First-principles data

crystal & symmetry & functional & remark & result \\
\hline
cubic perovskite ZrPbO₃ & - & GGA-PBE & - & unit cell volume 72.89 Å³; number of formula units Z 1 \\
WTi₆O₁₂ & R3̄ & PET-OMat-S (machine-learned potential) & - & unit cell volume (hexagonal axes, 57 atoms) 608.7 Å³ \\
ThSbTe & I4/mmm & r²SCAN+rVV10 & - & cell volume (12 atoms) 357.0 Å³ \\
BaSrTaNbO6 & F-43m & GGA-PBEsol & - & unit cell volume (40 atoms) 530.3 Å³ \\
GaCuPd₂ & P4/mmm & HSE & - & cell volume V (4 atoms) 55.60 Å³; volume per atom 13.90 Å³ \\
Be₃La₂B₆O₁₅ & Cc & r²SCAN+rVV10 & - & unit cell volume 872.6 Å³; number of atoms in the cell 104 \\
SrNiRuSi2 & I-4m2 & r²SCAN & - & unit-cell volume (Z = 2) 175.1 Å³ \\
Cd₃Mg₃SeTe₅ & Cm & DFT-LDA & - & volume of the unit cell 772.8 Å³; number of atoms in the cell 24 \\
TaNbO4 & Cmmm & MACE-MPA-0 (machine-learned potential) & - & unit cell volume 145.6 Å³; number of atoms in the cell 12 \\
Pd₈Rh & I4/mmm & GGA-PBEsol & - & unit cell volume (Z = 2) 259.5 Å³ \\
HgMn₂Mg₃Te₆ & P3m1 & GGA-PBEsol & not the ground state & unit-cell volume 390.4 Å³; number of formula units Z 1 \\
NaHSe & Cc & r²SCAN & - & unit-cell volume 300.1 Å³; number of atoms in the cell 12; volume per atom 25.01 Å³ \\
ZrHfCd₂O₆ & R3 & MACE-MPA-0 (machine-learned potential) & - & volume of the unit cell (hexagonal axes) 411.9 Å³; number of formula units Z 3 \\
LaSbTe₃ & P2₁ & r²SCAN+rVV10 & - & conventional cell volume (60 atoms) 1958 Å³ \\
Pb₂MgSSe₂ & Imm2 & PET-MAD-S 1.6 (machine-learned potential) & - & unit cell volume 306.9 Å³; number of atoms in the cell 12 \\
CaSrNI & P3̄m1 & GGA-PBEsol & - & cell volume (Z = 2) 192.5 Å³ \\
HgPtO & R3m & optB86b-vdW & - & unit-cell volume (hexagonal axes, Z = 3) 133.6 Å³ \\
MoW₃C₄ & P6̄m2 & r²SCAN & - & volume of the conventional unit cell (8 atoms) 83.17 Å³; volume per atom 10.40 Å³ \\
NdLaNa₂O₄ & I4̄m2 & MACE-MPA-0 (machine-learned potential) & - & volume of the conventional unit cell (16 atoms) 259.4 Å³ \\
Lu₄La₂O₉ & C2/m & r²SCAN & - & unit-cell volume 425.4 Å³; number of formula units Z 2 \\
OsTiTe & F4̄3m & r²SCAN & - & cell volume 230.9 Å³; number of formula units Z 4 \\
Cs2PbSn & C2/c & r²SCAN+rVV10 & - & conventional cell volume (Z = 8) 1507 Å³ \\
MgHgGePbP₄ & I4̄ & DFT-LDA & - & unit-cell volume (Z = 2) 382.2 Å³; volume per atom 23.89 Å³ \\
TlGeVO₅ & C2/c & PBE+U & - & conventional cell volume 417.3 Å³; number of formula units Z 4 \\